{"formula": "rhombohedral RbLuS2(0001)/InSe(0001) [P6_3/mmc]", "xc": "r²SCAN+rVV10 with HSE06 band edges", "VBO (film − the substrate) [eV]": 1.34, "CBO (film − the substrate) [eV]": 3.45}
{"formula": "β-silver vanadium trioxide", "sg": "Cm", "xc": "DFT-HSE06", "net magnetic moment μ [μB/atom]": 0.00}
{"formula": "Ag2SnSb", "sg": "Fm-3m", "xc": "DFT-r2SCAN", "volume per atom [Å³ per atom]": 22.5}
{"formula": "Ba3In2O6", "sg": "I4/mmm", "case": "neutral point defect Va_O, 8g (0, 0.5, 0.08), oxygen-rich growth", "xc": "DFT-r2SCAN", "E_f (unrelaxed) [eV]": 4.02, "change in net magnetisation [μ_B]": 0.0}
{"formula": "ScPt2In", "sg": "Cmcm", "xc": "DFT-HSE06", "formation enthalpy [eV atom⁻¹]": -1.08}
{"formula": "TmTl3", "sg": "Pm-3m", "xc": "DFT-r2SCAN", "unscreened plasma frequency [eV]": 6.8, "rms electron speed at E_F [×10⁶ m/s]": 0.98, "logarithmic average phonon frequency ω_log [meV]": 6.6, "α²F(ω)/ω-weighted RMS phonon energy [meV]": 7.7, "EPC constant λ × second moment of the phonon energy ⟨ω²⟩ [meV²]": 39, "phonon energy at which the cumulative electron-phonon coupling λ(ω) reaches half its total [meV]": 6.8}
{"formula": "RbNdMo2O8", "sg": "Pbcn", "case": "point defect Sm_Nd, growth conditions giving the lowest defect formation energy", "xc": "r²SCAN with HSE06 band edges", "formation energy with the Fermi level at midgap [eV]": 0.06}
{"formula": "ZrTa3Co2", "sg": "Fmm2", "xc": "DFT-r2SCAN", "absorptive part of the interband relative permittivity at 0.5 eV": 126, "absorptive part of the interband relative permittivity at 0.75 eV": 72, "absorptive part of the interband relative permittivity at 1 eV": 49, "absorptive part of the interband relative permittivity at 1.25 eV": 42, "absorptive part of the interband relative permittivity at 1.5 eV": 39, "absorptive part of the interband relative permittivity at 2 eV": 27}
{"formula": "caesium dihydrogen phosphate", "sg": "P2_1/m", "xc": "revPBE+D3", "bulk modulus K [GPa]": 21}
{"formula": "SrPdSb", "sg": "I4_1md", "xc": "r²SCAN+rVV10", "wavelength of the dip in reflectivity [nm]": 490, "reflectivity at the dip wavelength [%]": 37}
{"formula": "KNaZn2As2", "sg": "P-3m1", "case": "same cell size and shape as KNaZn2P2", "xc": "DD-PBE0", "calculated smallest direct gap [eV]": 1.256}
{"formula": "CdIn4P4Se", "sg": "R3m", "xc": "r²SCAN+rVV10", "splitting of the top two valence bands [eV]": 0.00}
{"formula": "Ti2Mo2C3", "sg": "C2/m", "case": "+2.25% (001) biaxial strain", "xc": "DFT-PBEsol", "lowest ω_opt(Γ) (< 0 if imaginary) [1/cm]": 178.4}
{"formula": "Ni2CuAuZn4", "sg": "R-3m", "xc": "DFT-r2SCAN", "Ni 3d orbital occupancy per atom": 9.1, "occupied Ni 3d band centre relative to E_F [eV]": -1.57, "Cu 3d orbital occupancy per atom": 9.8, "occupied Cu 3d band centre relative to E_F [eV]": -3.38, "Au 5d orbital occupancy per atom": 9.7, "occupied Au 5d band centre relative to E_F [eV]": -5.59}
{"formula": "Pd2AuSn2", "sg": "C2/m", "xc": "DFT-r2SCAN", "volume per atom [Å³ per atom]": 19.8}
{"formula": "Ge7Si9", "sg": "Pm", "xc": "DFT-r2SCAN", "C46 [GPa]": 0.1}
{"formula": "lead tetraborate", "sg": "Pmn2_1", "xc": "DFT-HSE06", "formation enthalpy [eV atom⁻¹]": -2.33, "expt.": "formation enthalpy = -2858 kJ/mol (298 K)"}
{"formula": "BT2", "sg": "C2", "xc": "DFT-r2SCAN", "C44 [GPa]": 94.1, "C55 [GPa]": 76.5, "C66 [GPa]": 86.8, "C15 [GPa]": 13.2, "C25 [GPa]": -11.3, "C35 [GPa]": -1.2}
{"formula": "GdRu2B2", "sg": "Fddd", "case": "99Ru Mössbauer spectrum", "xc": "DFT-r2SCAN", "δ_IS (Ru, rel. to Ru metal) [mm/s]": 0.02, "quadrupole coupling eQV_zz at the Ru site [mm/s]": 0.87, "EFG V_zz (Ru) [×10²¹ V/m²]": 11.3, "(V_xx − V_yy)/V_zz at the Ru site": 0.67}
{"formula": "Ti7Ta8CoC16 (013)", "sg": "P-1", "case": "without spin polarization", "xc": "DFT-r2SCAN", "work function Φ [eV]": 3.83}
{"formula": "NiAl(110)/MgB-ended MgB2(10−14) stack", "xc": "r²SCAN+rVV10", "W_sep [J/m^2]": 2.34, "interfacial work of adhesion (bounded above by 2γ of the metal) [J/m^2]": 2.34, "contact angle θ [degrees]": 80, "metal–substrate distance [Å]": 1.71}
{"formula": "Al3BSb2As2", "sg": "Amm2", "xc": "DFT-PBEsol", "longitudinal wave speed c_L in a polycrystal [km/s]": 5.171, "transverse sound velocity v_t of the polycrystalline aggregate [km/s]": 2.891, "Debye temperature derived from elastic moduli [K]": 335.6}
{"formula": "Y2PtZn", "sg": "Amm2", "xc": "DFT-r2SCAN", "d_NN(Pt–Zn) [Å]": 2.73, "d_NN(Y–Pt) [Å]": 2.97, "d_NN(Y–Zn) [Å]": 2.99}
{"formula": "Cu3O2", "sg": "R-3m", "xc": "DFT-r2SCAN", "shear modulus G [GPa]": 12.4, "Young's modulus E [GPa]": 34.6, "Poisson's coefficient ν": 0.40, "D_calc [g/cm^3]": 5.89, "bulk modulus B [GPa]": 54.9, "Ranganathan–Ostoja-Starzewski anisotropy index": 1.0}
{"formula": "CaLa2Ru", "sg": "R-3m", "xc": "BLYP", "remark": "doubtful: it includes the strain energy of another functional's geometry", "formation enthalpy [eV atom⁻¹]": -0.25}
{"formula": "Rb2Cd3(SO4)3(OH)2·2H2O", "sg": "Cmc2_1", "xc": "DFT-r2SCAN", "electron density-of-states effective mass [m_0]": 0.57, "300 K effective density of conduction-band states N_C [per cm³]": 1.1e+19, "energy separation between the two lowest conduction bands [eV]": 1.45, "valence-band hole effective mass [m_0]": 6.2, "hole DOS effective mass [m_0]": 6.9, "N_v at 300 K [per cm³]": 4.5e+20}
{"formula": "NbW5", "sg": "C2/m", "xc": "DFT-r2SCAN", "volume per atom [Å³ per atom]": 16.2}
{"formula": "Ni5Ga3", "sg": "Cmmm", "xc": "DFT-r2SCAN", "spectral width of the hyperbolic regime [eV]": 0.00, "⟨ε_2^inter⟩ (800–2500 nm)": 49}
{"formula": "zinc monosulfide", "sg": "P3m1", "xc": "DFT-r2SCAN", "electron density-of-states effective mass [m_0]": 0.20, "300 K effective density of conduction-band states N_C [per cm³]": 2.3e+18, "energy separation between the two lowest conduction bands [eV]": 0.01, "valence-band hole effective mass [m_0]": 1.4, "hole DOS effective mass [m_0]": 1.8, "N_v at 300 K [per cm³]": 6.3e+19, "expt.": "ZnS (phase not stated): hole mass = 0.58 m_e (300 K, zincblende and wurtzite not distinguished)"}
{"formula": "NaMoAsS", "sg": "R3m", "xc": "r²SCAN+rVV10", "shear modulus G [GPa]": 50, "Young's modulus E [GPa]": 124}
{"formula": "Ni7Co", "sg": "R-3m", "case": "same cell size and shape as Mn7Co", "xc": "DFT-PBEsol", "net magnetic moment μ [μB/atom]": 0.72}
{"formula": "Ca4MnF10", "sg": "R-3m", "xc": "r²SCAN+U", "shear modulus G [GPa]": 41.6, "Young's modulus E [GPa]": 109, "Poisson's coefficient ν": 0.31, "D_calc [g/cm^3]": 3.44, "bulk modulus B [GPa]": 93.5, "Ranganathan–Ostoja-Starzewski anisotropy index": 0.66}